According to RPA, on RPBE's structures, the (112) surface of NdZnGa3 [I4mm] (sites: 1) has an E_ads(H) from the RPA of -0.15 eV.